DFT results

Calculations on In7Ga8SbP16 [I-42m] with r²SCANh yield a unit-cell volume (Z = 2) of 1478 Å³.

Calculations on Rb2AgZrOF5 [I4mm] with sX-LDA yield a unit-cell volume (20 atoms) of 334.0 Å³.

Calculations on CaAl$_2$SiS$_6$ [#66] with r2SCAN yield a unit-cell volume of 1848 Å³, a number of atoms in the cell of 80 and a volume per atom of 23.10 Å³.

With EAM (force field), we obtain for Mg$_4$Pt$_2$PdAu [#166] a unit-cell volume (hexagonal axes, Z = 3) of 433.3 Å³ and a volume per atom of 18.05 Å³.

Calculations on AgBiSCl$_2$ [#63] with vdW-DF3-opt2 yield a unit-cell volume (20 atoms) of 476.6 Å³.

Calculations on AgCoF4 [Cmmm] with PBEsol (remark: not the ground state) yield a unit-cell volume of 162.4 Å³ and a number of atoms in the cell of 12.

With PBEsol, we obtain for Zn$_2$Mg$_3$S$_4$Se [#160] a unit-cell volume (hexagonal axes) of 653.6 Å³ and a number of formula units Z of 3.

With PW91, we obtain for KLaSn$_2$S$_6$ [#123] a unit-cell volume of 262.7 Å³, a number of atoms in the cell of 10 and a volume per atom of 26.27 Å³.

Calculations on MnSi$_2$ [#139] with SevenNet-0 (machine-learned potential) yield a unit-cell volume of 68.82 Å³ and a number of formula units Z of 2.

Calculations on Sc4HfTaCo6 [I4/mmm] with HSE06 yield a unit-cell volume (Z = 2) of 386.2 Å³.

Calculations on GeSe$_2$ [#72] with PBE+D3(BJ) yield a unit-cell volume of 337.9 Å³ and a number of formula units Z of 4.

With r²SCAN+rVV10, we obtain for RhPBr$_2$ [#156] a unit-cell volume of 87.52 Å³, a number of formula units Z of 1 and a volume per atom of 21.88 Å³.

Calculations on BaNbO$_3$ [#194] with SevenNet-l3i5 (machine-learned potential) yield a unit-cell volume of 442.9 Å³ and a number of formula units Z of 6.

With PBEsol, we obtain for Pb$_3$SnHg$_2$Te$_6$ [#65] a unit-cell volume (24 atoms) of 738.1 Å³.

Calculations on InAlO$_3$ [#8] with MACE-MPA-0 (machine-learned potential) yield a unit-cell volume of 235.9 Å³, a number of atoms in the cell of 20 and a volume per atom of 11.79 Å³.

Calculations on Rh$_3$Sn$_4$ [#12] with r2SCAN yield a unit-cell volume of 279.6 Å³ and a number of formula units Z of 2.